DFT results

At the DFT-r2SCAN level, Nb2Mo2C3 (No. 31) shows a mass per unit volume of 8.35 g/cm^3, an E_coh of 7.05 eV/atom and a DOS(EF) of 0.50 per eV per atom.

According to r2SCAN+rVV10, amorphous Ge19Sb19Te62 (remark: a learned potential made the glass) has a mass density ρm of 5.656 g/cm^3, a Young modulus of 21.742 GPa, a ⟨CN⟩ of 2.767, a bond length (mean) of 2.794 Å and a formation energy relative to the pure elements of 0.029 eV/atom.

According to DFT-r2SCAN, CaTiF6 (No. 225) has a mass per unit volume of 2.40 g/cm^3, a signed distance to the hull of all other phases (positive above) of -22 meV/atom and an E_coh of 5.40 eV/atom.

According to r2SCAN+rVV10, melt-quenched amorphous 95HfO2-5ZrO2 (mol%) (remark: a learned potential made the glass) has a mass density ρm of 9.328 g/cm^3, a Young modulus of 145.289 GPa, a mean cation coordination number of 6.505, a bond length (mean) of 2.107 Å and a formation energy relative to the pure elements of -3.728 eV/atom.